DFT results

According to r²SCAN+rVV10, TiSeSN₃Cl₂ (space group P1̄, #2) has a unit-cell volume of 311.4 Å³, a number of atoms in the cell of 16 and a volume per atom of 19.46 Å³.

According to DFT-PBEsol, Ga4SeS3 (space group Pm) has a unit cell volume of 182.2 Å³ and a number of atoms in the cell of 8.